Computed values

- monoclinic Tl2IrBr2Cl4 (No. 12): HSE maximum absolute local magnetic moment on Ir (atomic-sphere integration) 0.58 μ_B
- orthorhombic NiSeCl (No. 59): HSE maximum absolute local magnetic moment on Ni (atomic-sphere integration) 0.94 μ_B
- Li2RhO3 (Fddd): HSE maximum absolute local magnetic moment on Rh (atomic-sphere integration) 0.60 μ_B, maximum absolute local magnetic moment on O (atomic-sphere integration) 0.13 μ_B
- rhombohedral Tl2Mo9S11 (No. 148): HSE maximum absolute local magnetic moment on Mo (atomic-sphere integration) 0.23 μ_B
- monoclinic RbCuGaF6 (No. 5): HSE maximum absolute local magnetic moment on Cu (atomic-sphere integration) 0.83 μ_B
- Li3MnTaO6 (C2): HSE maximum absolute local magnetic moment on Mn (atomic-sphere integration) 2.64 μ_B
- Ag3IrF7 (Cm): HSE maximum absolute local magnetic moment on Ir (atomic-sphere integration) 0.52 μ_B
- Ag2Mn3Cl8 (R-3m): HSE maximum absolute local magnetic moment on Mn (atomic-sphere integration) 4.51 μ_B
- orthorhombic Sr2YMnO5 (No. 36): HSE maximum absolute local magnetic moment on Mn (atomic-sphere integration) 3.25 μ_B
- triclinic CoI2·2H2O (No. 2): HSE maximum absolute local magnetic moment on Co (atomic-sphere integration) 2.55 μ_B
- Fr3Ru2O8 (R-3m): HSE maximum absolute local magnetic moment on Ru (atomic-sphere integration) 0.62 μ_B, maximum absolute local magnetic moment on O (atomic-sphere integration) 0.15 μ_B
- monoclinic HgV4Cl8 (No. 12): HSE maximum absolute local magnetic moment on V (atomic-sphere integration) 2.50 μ_B
- C32H24Cl2Cu2N4O6 (P-1): HSE maximum absolute local magnetic moment on Cu (atomic-sphere integration) 0.75 μ_B
- orthorhombic TiF3 (No. 65): HSE maximum absolute local magnetic moment on Ti (atomic-sphere integration) 0.73 μ_B
- monoclinic ZnCo2Cl6 (No. 15): HSE maximum absolute local magnetic moment on Co (atomic-sphere integration) 2.60 μ_B
- triclinic Cu6CoF12 (No. 2): HSE maximum absolute local magnetic moment on Co (atomic-sphere integration) 2.63 μ_B, maximum absolute local magnetic moment on Cu (atomic-sphere integration) 0.63 μ_B
- monoclinic KSrCoCl5 (No. 15): HSE maximum absolute local magnetic moment on Co (atomic-sphere integration) 2.61 μ_B
- monoclinic ordered CaW0.5Mo0.5O3 (No. 14): HSE maximum absolute local magnetic moment on Mo (atomic-sphere integration) 1.64 μ_B, maximum absolute local magnetic moment on W (atomic-sphere integration) 0.41 μ_B
- orthorhombic Ag3VF8 (No. 21): HSE maximum absolute local magnetic moment on V (atomic-sphere integration) 0.57 μ_B, maximum absolute local magnetic moment on Ag (atomic-sphere integration) 0.39 μ_B
- orthorhombic Ni2AlO4 (No. 74): HSE maximum absolute local magnetic moment on Ni (atomic-sphere integration) 1.66 μ_B
- monoclinic CuZnP2O7 (No. 5): HSE maximum absolute local magnetic moment on Cu (atomic-sphere integration) 0.80 μ_B
- monoclinic NiPtSe4 (No. 10): HSE maximum absolute local magnetic moment on Ni (atomic-sphere integration) 0.78 μ_B, maximum absolute local magnetic moment on Se (atomic-sphere integration) 0.10 μ_B
- monoclinic YAg3F7 (No. 8): HSE maximum absolute local magnetic moment on Ag (atomic-sphere integration) 0.28 μ_B
- monoclinic Sr2GaUO6 (No. 14): HSE maximum absolute local magnetic moment on U (atomic-sphere integration) 0.87 μ_B